First-principles data

compound	space group	case	method	HSE06 density-of-states hole mass m_dh [mₑ]
monoclinic NaCa2Y2AsS4	C2/m	carriers: holes	HSE06 with spin-orbit coupling where it matters, at 300 K	0.66
K5Na2Mg7H8F13	P-4m2	carriers: holes	HSE06 with spin-orbit coupling where it matters, at 300 K	1.10